According to SevenNet-0 (machine-learned potential), AsHfSc (Pmm2, orthorhombic) has a volume of 19.7 Å³ per atom.
At the r²SCAN+rVV10 level, the Va_Se× defect in Sc₂Se₃ (R-3c, rhombohedral) (selenium chemical potential at its upper limit) shows a formation energy of 4.39 eV.
According to r2SCAN, Ba₂Mg₄SbSn₃ (P-4m2, tetragonal) has a states at the Fermi level per eV per atom of its element (Ba 5d) of 0.095, a states at the Fermi level per eV per atom of its element (Sn 5s) of 0.012, a states at the Fermi level per eV per atom of its element (Sn 5p) of 0.38, a states at the Fermi level per eV per atom of its element (Sb 5s) of 0.044 and a states at the Fermi level per eV per atom of its element (Sb 5p) of 0.24.
According to r2SCAN, the (001) surface of ScMnFe (Imma) (ending in half a plane of Mn over Sc) has a tensile surface stress averaged over directions of 2.1 N/m.